DFT results

tetragonal InBi (indium bismuthide) (space group I4/m, tetragonal) was studied in HSE06, where its unit-cell volume (16 atoms) equals 483.2 Å³.
Within optPBE-vdW, PtRh3Al (space group Imm2) is found to have a unit cell volume (10 atoms) of 144.9 Å³.